formula, system, theory, minimum optical phonon frequency ω_min at the Γ point (imaginary modes negative) [cm^-1]
trirutile magnesium tantalate, uniaxial strain ε = -0.8% along [110], hybrid DFT (HSE06), 21.09